DFT results

formula & symmetry & method & remark & result \\
\hline
K4SSe & No. 123 & r2SCAN & - & cell volume (6 atoms) 214.8 Å³ \\
LiHf4TiCo5Sb4Te2 & No. 156 & r2SCAN & - & conventional cell volume 323.7 Å³; number of atoms in the cell 17 \\
AuAgPd6In4 & No. 156 & mBEEF & - & volume of the conventional unit cell (12 atoms) 203.2 Å³; volume per atom 16.93 Å³ \\
Zr6AgSn & No. 200 & WC & - & conventional cell volume (Z = 1) 167.8 Å³ \\
Mn2MoAl & No. 123 & r2SCAN & - & volume of the conventional unit cell 58.32 Å³; number of formula units Z 1; volume per atom 14.58 Å³ \\
ZnIn2S2TeSe & No. 1 & SevenNet-l3i5 (machine-learned potential) & - & volume of the unit cell (Z = 1) 199.3 Å³ \\
Pb2HgZn2Se5 & No. 160 & SevenNet-l3i5 (machine-learned potential) & - & volume of the unit cell (hexagonal axes, Z = 3) 924.5 Å³ \\
In4GaAs5 & I4/m & PBEsol & - & cell volume (20 atoms) 436.6 Å³ \\
Ta2CN & No. 51 & PET-OMAD-S (machine-learned potential) & - & unit cell volume (16 atoms) 172.2 Å³ \\
calcite-type zinc carbonate & - & r2SCAN & - & unit cell volume (hexagonal axes) 280.2 Å³; number of formula units Z 6 \\
CaCd2Zn2Te5 & No. 160 & r2SCAN & - & volume of the unit cell (hexagonal axes) 1021 Å³; number of atoms in the cell 30 \\
C11H8Cl4N3ORe & No. 2 & r²SCAN+rVV10 & - & volume of the unit cell 699.4 Å³; number of formula units Z 2 \\
LuGaAl2O6 & C2/m & SevenNet-0+D3(BJ) (machine-learned potential) & - & unit cell volume 228.9 Å³; number of formula units Z 2; volume per atom 11.44 Å³ \\
Np2Pt2In & No. 127 & LDA & not the ground state & unit cell volume 206.9 Å³; number of atoms in the cell 10; volume per atom 20.69 Å³ \\
Mg3Ir2RhAl3 & P-62m & PET-OMAD-S (machine-learned potential) & - & conventional cell volume (Z = 1) 138.3 Å³; volume per atom 15.37 Å³ \\
VPd2 & Immm & PET-MAD-S 1.6 (machine-learned potential) & - & conventional cell volume (Z = 2) 84.52 Å³; volume per atom 14.09 Å³ \\
Pd7In & Fm-3m & r2SCAN & - & unit-cell volume 493.2 Å³; number of formula units Z 4; volume per atom 15.41 Å³ \\
Nb2Ru3Mo4 & No. 164 & HSE06 & - & unit cell volume 137.9 Å³; number of formula units Z 1 \\
Li2InAlSe4 & No. 82 & r2SCAN & - & unit-cell volume 395.5 Å³; number of atoms in the cell 16 \\
PbH3Br & No. 36 & PBEsol+D3(BJ) & - & conventional cell volume (20 atoms) 338.6 Å³ \\
Ca2PbI6 & No. 12 & vdW-DF2 & - & conventional cell volume 819.3 Å³; number of atoms in the cell 18; volume per atom 45.52 Å³ \\
YGaO3 & R-3 & r2SCAN & - & volume of the unit cell (hexagonal axes, 30 atoms) 357.6 Å³; volume per atom 11.92 Å³ \\
Ca2ScHfSb2 & P-4m2 & r2SCAN & - & conventional cell volume 160.6 Å³; number of formula units Z 1 \\
Hf4Sc2FeSb2 & Amm2 & MACE-MPA-0 (machine-learned potential) & - & unit cell volume 375.9 Å³; number of formula units Z 2; volume per atom 20.88 Å³ \\
YAl2 (yttrium dialuminide) & No. 227 & LDA & - & unit-cell volume (24 atoms) 462.6 Å³ \\
Ba2ZrSnO6 & No. 225 & WC & - & unit cell volume (40 atoms) 579.9 Å³ \\
TiTaWRu3 & No. 156 & PBEsol & - & volume of the conventional unit cell 88.76 Å³; number of atoms in the cell 6 \\
PbGeF8 & R-3 & r2SCAN & - & cell volume V (hexagonal axes, Z = 9) 1268 Å³ \\
MgHgSe2 & No. 156 & vdW-DF-cx & - & unit cell volume 114.6 Å³; number of formula units Z 1 \\
Sc2Hf3Ge4 & Pnma & r²SCAN+rVV10 & - & unit-cell volume (Z = 4) 686.2 Å³ \\
BaZnSbF & No. 129 & vdW-DF-C09 & - & unit-cell volume 183.3 Å³; number of atoms in the cell 8 \\
ThCI & No. 12 & r²SCAN+rVV10 & - & cell volume V 319.2 Å³; number of formula units Z 4 \\